When Li2CuNiF6 (P21/c) is calculated with HSE, the maximum absolute site-projected moment within Ni spheres is 1.75 Bohr magnetons and the maximum absolute site-projected moment within Cu spheres is 0.82 Bohr magnetons.

We ran HSE on the strontium calcium protactinium oxide Sr2CaPaO6 (P21/c, monoclinic) and found that its maximum absolute site-projected moment within O spheres is 0.28 Bohr magnetons.

We ran HSE on the manganese scandium fluoride MnScF7 (P21, monoclinic) and found that its maximum absolute site-projected moment within Mn spheres is 2.45 Bohr magnetons.

When intermetallic SrCaBi (P4/nmm, tetragonal) is calculated with HSE, the maximum absolute site-projected moment within Ca spheres is 0.22 Bohr magnetons and the maximum absolute site-projected moment within Sr spheres is 0.12 Bohr magnetons.

We ran HSE on V4O3F9 (P1, triclinic) and found that its maximum absolute site-projected moment within V spheres is 1.44 Bohr magnetons and its maximum absolute site-projected moment within O spheres is 0.16 Bohr magnetons.

We ran HSE on the rubidium sodium titanium chloride Rb3NaTi2Cl9 (Cm, monoclinic) and found that its maximum absolute site-projected moment within Ti spheres is 1.47 Bohr magnetons.

When the strontium yttrium manganese oxide Sr2YMn2O7 (P21/m, monoclinic) is calculated with HSE, the maximum absolute site-projected moment within Mn spheres is 3.12 Bohr magnetons.

We ran HSE on the strontium nickel iron oxide Sr2NiFeO6 (Fm-3m, cubic) and found that its maximum absolute site-projected moment within Fe spheres is 3.28 Bohr magnetons, its maximum absolute site-projected moment within Ni spheres is 1.11 Bohr magnetons and its maximum absolute site-projected moment within O spheres is 0.11 Bohr magnetons.